GGA-PBE gives rutile titanium(IV) oxide an average ε∞ of 7.924 and a long-wavelength refractive index n∞ averaged over polarisation directions of 2.815. In the lab, TiO2 (P42/mnm) shows an electronic permittivity of 7.37 (rutile, weighted mean over directions) and a refractive index of 2.71 (rutile, average).
GGA-PBEsol predicts that B₈P₇N in P3m1, No. 156 (remark: doubtful) has an average ε∞ of 9.243, a Tr(κL)/3 at 300 K of 182.8 W/m·K, a κ_lat ⊥ c at 300 K of 191.6 W/m·K, a c-axis lattice thermal conductivity at 300 K of 165.3 W/m·K, a directionally averaged lattice thermal conductivity at 300 K without isotope scattering of 193.0 W/m·K and a long-wavelength refractive index n∞ averaged over polarisation directions of 3.040.
GGA-PBEsol gives ordered Rb₀.₇₅Na₀.₂₅Br in Pm-3m, No. 221 an average ε∞ of 2.648, a long-wavelength refractive index n∞ averaged over polarisation directions of 1.627 and a birefringence n∥ − n⊥ relative to the optic axis of 0.000.
DFT-LDA predicts that K₄HI₃ in Pm-3m, No. 221 has an average ε∞ of 3.070, a long-wavelength refractive index n∞ averaged over polarisation directions of 1.752 and a birefringence n∥ − n⊥ relative to the optic axis of 0.000.
GGA-PBEsol predicts that Ba4S3O in Pm-3m has an average ε∞ of 4.989, a long-wavelength refractive index n∞ averaged over polarisation directions of 2.233 and a birefringence n∥ − n⊥ relative to the optic axis of 0.000.
GGA-PBEsol gives ordered K₀.₂₅Li₀.₇₅Br in Pm-3m, No. 221 an average ε∞ of 3.179, a long-wavelength refractive index n∞ averaged over polarisation directions of 1.783 and a birefringence n∥ − n⊥ relative to the optic axis of 0.000.
GGA-PBEsol predicts that GaYN₂ in P3m1, No. 156 (remark: doubtful) has an average ε∞ of 7.381 and a long-wavelength refractive index n∞ averaged over polarisation directions of 2.717.
GGA-PBE predicts that Na₈SO₃ in Pm-3m, No. 221 has an average ε∞ of 3.441, a long-wavelength refractive index n∞ averaged over polarisation directions of 1.855 and a birefringence n∥ − n⊥ relative to the optic axis of 0.000.